Simulation summary

Ce2NpN2Se2 (space group C2/m, No. 12) | r2SCAN | Ce 5d orbital occupancy per atom: 1.4 | barycentre of the filled part of the Ce 5d band referenced to the Fermi energy: -3.69 eV | Ce 4f orbital occupancy per atom: 1.2 | barycentre of the filled part of the Ce 4f band referenced to the Fermi energy: -0.47 eV | Np 6d orbital occupancy per atom: 1.8 | barycentre of the filled part of the Np 6d band referenced to the Fermi energy: -3.97 eV